compound	symmetry	theory	result
Sn3PbBa2O9	P4/mmm, no. 123	MACE-MPA-0 (machine-learned potential)	cell volume 216.6 Å³; number of formula units Z 1
B2NAs	P-6m2, no. 187	LDA	conventional cell volume (4 atoms) 51.25 Å³
luzonite-type Ga3InP4	-	HSE06	unit cell volume 173.1 Å³; number of atoms in the cell 8
lautite (CuAsS)	Pnma	r2SCAN	volume of the conventional unit cell (12 atoms) 231.2 Å³
WMo4As3P2	Cm	SevenNet-0 (machine-learned potential)	conventional cell volume 319.4 Å³; number of formula units Z 2; volume per atom 15.97 Å³
ZnCuCa2O4	P4/mmm, no. 123	HSE06	conventional cell volume (8 atoms) 119.1 Å³
Ga2ZnS2Te2	P1, no. 1	PBEsol+U	conventional cell volume (Z = 1) 174.0 Å³
Pt2Pd4Si3	Amm2, no. 38	r2SCAN	unit cell volume (18 atoms) 258.4 Å³; volume per atom 14.36 Å³
In2AgCa3	P4/mmm, no. 123	PET-OMAD-S (machine-learned potential)	volume of the conventional unit cell 157.7 Å³; number of formula units Z 1
C16H12CoN2O4	Cc, no. 9	r2SCAN+rVV10	volume of the unit cell 1474 Å³; number of atoms in the cell 140; volume per atom 10.53 Å³
NbLu2LiO6	R3, no. 146	HSE06	unit cell volume (hexagonal axes, 30 atoms) 369.9 Å³
SiNCl	Pca21, no. 29	r2SCAN	conventional cell volume (Z = 4) 217.0 Å³